Computed values

Mg2TiIr5Si2 (P4/mbm), 193Ir Mössbauer spectrum by r²SCAN => mean isomer shift against Ir metal 0.10 mm/s